Computed values

KFeCr2O8 [P-3] was studied in r2SCAN+U, where its energy above hull equals 5 meV/atom and its density equals 3.10 g/cm³. NaScGa$_2$Cl$_6$ [P2$_1$/c, #14] was studied in r2SCAN+rVV10, where its energy above hull equals 85 meV/atom, its cohesive energy equals 3.67 eV/atom and its density equals 2.84 g/cm³.